DFT results

At the r²SCAN level, Ga3NiSc2 (space group Cm, no. 8) shows a Sc 3d orbital occupancy per atom of 1.8, a mean energy of the filled scandium 3d states measured from the Fermi level of -1.94 eV, a Ni 3d orbital occupancy per atom of 8.9, a mean energy of the filled nickel 3d states measured from the Fermi level of -1.94 eV, a Ga 4s orbital occupancy per atom of 1.1 and a mean energy of the filled gallium 4s states measured from the Fermi level of -6.91 eV.
At the r²SCAN level, ZnSr2SbO6 (space group R-3, no. 148) shows an O 2p orbital occupancy per atom of 5.2 and a mean energy of the filled oxygen 2p states measured from the Fermi level of -1.85 eV.
At the r²SCAN level, Ga4InMg3 (space group Pmma, no. 51) shows an In 5s orbital occupancy per atom of 1.2, a mean energy of the filled indium 5s states measured from the Fermi level of -5.07 eV, an In 5p orbital occupancy per atom of 2.1, a mean energy of the filled indium 5p states measured from the Fermi level of -4.39 eV, a Ga 4s orbital occupancy per atom of 1.4 and a mean energy of the filled gallium 4s states measured from the Fermi level of -5.72 eV.
According to r²SCAN, Ni2AuIn (space group P4/mmm) has a Ni 3d orbital occupancy per atom of 9.0, a mean energy of the filled nickel 3d states measured from the Fermi level of -1.38 eV, an Au 5d orbital occupancy per atom of 9.6, a mean energy of the filled gold 5d states measured from the Fermi level of -5.15 eV, an In 5s orbital occupancy per atom of 1.3 and a mean energy of the filled indium 5s states measured from the Fermi level of -6.45 eV.
At the r2SCAN+rVV10 level, Y8SiTe4Se3 (space group R-3m) shows an Y 4d orbital occupancy per atom of 2.2, a Si 3p orbital occupancy per atom of 3.2, a mean energy of the filled silicon 3p states measured from the Fermi level of -2.32 eV, a Te 5s orbital occupancy per atom of 1.6, a mean energy of the filled tellurium 5s states measured from the Fermi level of -12.58 eV and a Te 5p orbital occupancy per atom of 4.6.
At the r²SCAN level, SmYb4O10B3 (space group Cm, no. 8) shows a B 2p orbital occupancy per atom of 1.1, a centre of gravity of the occupied B 2p states with respect to the top of the valence band of -9.00 eV, an O 2p orbital occupancy per atom of 4.9 and a centre of gravity of the occupied O 2p states with respect to the top of the valence band of -7.19 eV.
At the r²SCAN level, Ag2LaO4 (space group C2/c, no. 15) shows an Ag 4d orbital occupancy per atom of 9.2, a centre of gravity of the occupied Ag 4d states with respect to the top of the valence band of -4.40 eV, a La 5d orbital occupancy per atom of 1.1, a centre of gravity of the occupied La 5d states with respect to the top of the valence band of -3.48 eV, a La 4f orbital occupancy per atom of 0.2 and a centre of gravity of the occupied La 4f states with respect to the top of the valence band of -2.45 eV.
At the r²SCAN level, ZnAg2Rb3F9 (space group P-3m1, no. 164) shows a F 2p orbital occupancy per atom of 5.7 and a centre of gravity of the occupied F 2p states with respect to the top of the valence band of -3.49 eV.
At the r²SCAN level, Ga8ZnAg6 (space group R-3, no. 148) shows a Ga 4p orbital occupancy per atom of 2.2 and a mean energy of the filled gallium 4p states measured from the Fermi level of -4.01 eV.
At the r²SCAN level, YbCo5P3 (space group Pnma) shows an Yb 5d orbital occupancy per atom of 2.5, an Yb 4f orbital occupancy per atom of 13.6, a mean energy of the filled ytterbium 4f states measured from the Fermi level of -0.73 eV, a Co 3d orbital occupancy per atom of 7.9, a mean energy of the filled cobalt 3d states measured from the Fermi level of -2.23 eV and a P 3p orbital occupancy per atom of 3.7.
According to r²SCAN, Au2PdTa (space group P2_1/m, no. 11) has a Ta 5d orbital occupancy per atom of 3.9, a mean energy of the filled tantalum 5d states measured from the Fermi level of -2.76 eV, a Pd 4d orbital occupancy per atom of 9.2, a mean energy of the filled palladium 4d states measured from the Fermi level of -3.35 eV, an Au 5d orbital occupancy per atom of 9.6 and a mean energy of the filled gold 5d states measured from the Fermi level of -4.93 eV.
According to r²SCAN, ZnCaF4 (space group I4_1/amd, no. 141) has a Zn 3d orbital occupancy per atom of 9.9, a centre of gravity of the occupied Zn 3d states with respect to the top of the valence band of -2.67 eV, a F 2p orbital occupancy per atom of 5.8 and a centre of gravity of the occupied F 2p states with respect to the top of the valence band of -1.82 eV.
At the r²SCAN level, Zn9Pd4La11 (space group Cmmm, no. 65) shows a La 5d orbital occupancy per atom of 2.5, a mean energy of the filled lanthanum 5d states measured from the Fermi level of -1.76 eV, a La 4f orbital occupancy per atom of 0.2, a mean energy of the filled lanthanum 4f states measured from the Fermi level of -1.40 eV, a Pd 4d orbital occupancy per atom of 9.2 and a mean energy of the filled palladium 4d states measured from the Fermi level of -3.55 eV.
At the r²SCAN level, PdRhBa4 (space group P2_1/c, no. 14) shows a Ba 5p orbital occupancy per atom of 6.0, a mean energy of the filled barium 5p states measured from the Fermi level of -13.92 eV, a Rh 4d orbital occupancy per atom of 9.1, a mean energy of the filled rhodium 4d states measured from the Fermi level of -1.54 eV, a Pd 4d orbital occupancy per atom of 9.7 and a mean energy of the filled palladium 4d states measured from the Fermi level of -2.66 eV.
According to r²SCAN, V4MnS8 (space group F-43m, no. 216) has a Mn 3d orbital occupancy per atom of 5.3, a centre of gravity of the occupied Mn 3d states with respect to the top of the valence band of -2.84 eV, a V 3d orbital occupancy per atom of 3.7, a centre of gravity of the occupied V 3d states with respect to the top of the valence band of -2.47 eV, a S 3p orbital occupancy per atom of 4.6 and a centre of gravity of the occupied S 3p states with respect to the top of the valence band of -3.37 eV.
According to r2SCAN+rVV10, LiRb2SbCl6 (space group Fm-3m, no. 225) has a Rb 4p orbital occupancy per atom of 6.0, a centre of gravity of the occupied Rb 4p states with respect to the top of the valence band of -9.91 eV, a Sb 5s orbital occupancy per atom of 2.0, a centre of gravity of the occupied Sb 5s states with respect to the top of the valence band of -7.11 eV, a Sb 5p orbital occupancy per atom of 1.9 and a Cl 3p orbital occupancy per atom of 5.6.
According to r²SCAN, Ac2PtZn3 (space group Pmm2) has a Zn 3d orbital occupancy per atom of 9.9 and a mean energy of the filled zinc 3d states measured from the Fermi level of -7.45 eV.
According to r2SCAN+rVV10, IrTlRb2Cl6 (space group Pmmn, no. 59) has a Rb 4p orbital occupancy per atom of 6.0, a centre of gravity of the occupied Rb 4p states with respect to the top of the valence band of -10.26 eV, a Tl 6s orbital occupancy per atom of 1.9, a centre of gravity of the occupied Tl 6s states with respect to the top of the valence band of -3.85 eV, a Tl 6p orbital occupancy per atom of 0.9 and an Ir 5d orbital occupancy per atom of 7.4.
According to r2SCAN+rVV10, Ga3Cu3Te4Se2 (space group C2, no. 5) has a Cu 3d orbital occupancy per atom of 9.8, a centre of gravity of the occupied Cu 3d states with respect to the top of the valence band of -2.26 eV, a Ga 4s orbital occupancy per atom of 1.1, a centre of gravity of the occupied Ga 4s states with respect to the top of the valence band of -7.57 eV, a Ga 4p orbital occupancy per atom of 1.8 and a Te 5s orbital occupancy per atom of 1.7.
According to r²SCAN, VThO4Cl (space group C2/m, no. 12) has a Th 6d orbital occupancy per atom of 1.3, a centre of gravity of the occupied Th 6d states with respect to the top of the valence band of -3.09 eV, a Th 5f orbital occupancy per atom of 0.6, a centre of gravity of the occupied Th 5f states with respect to the top of the valence band of -2.05 eV, a V 3d orbital occupancy per atom of 2.9 and a centre of gravity of the occupied V 3d states with respect to the top of the valence band of -3.45 eV.
At the r²SCAN level, IrRh2Mo (space group Cmcm, no. 63) shows a Mo 4d orbital occupancy per atom of 5.1, a mean energy of the filled molybdenum 4d states measured from the Fermi level of -3.51 eV, a Rh 4d orbital occupancy per atom of 8.1, a mean energy of the filled rhodium 4d states measured from the Fermi level of -3.54 eV, an Ir 5d orbital occupancy per atom of 7.8 and a mean energy of the filled iridium 5d states measured from the Fermi level of -3.83 eV.
At the r2SCAN+rVV10 level, C9H14BrNO (space group Cc, no. 9) shows a C 2p orbital occupancy per atom of 2.9, a centre of gravity of the occupied C 2p states with respect to the top of the valence band of -5.09 eV, a H 1s orbital occupancy per atom of 0.7, a centre of gravity of the occupied H 1s states with respect to the top of the valence band of -5.25 eV, an O 2p orbital occupancy per atom of 4.6 and a centre of gravity of the occupied O 2p states with respect to the top of the valence band of -2.47 eV.
At the r²SCAN level, AlZnNiZr (space group F-43m, no. 216) shows a Zr 4d orbital occupancy per atom of 3.5, a mean energy of the filled zirconium 4d states measured from the Fermi level of -2.95 eV, a Ni 3d orbital occupancy per atom of 8.9, a mean energy of the filled nickel 3d states measured from the Fermi level of -2.31 eV, a Zn 3d orbital occupancy per atom of 9.9 and a mean energy of the filled zinc 3d states measured from the Fermi level of -8.28 eV.
At the r²SCAN level, GaAuLaCa (space group F-43m, no. 216) shows a Ga 4s orbital occupancy per atom of 1.4, a mean energy of the filled gallium 4s states measured from the Fermi level of -5.79 eV, a Ga 4p orbital occupancy per atom of 2.5 and a mean energy of the filled gallium 4p states measured from the Fermi level of -1.21 eV.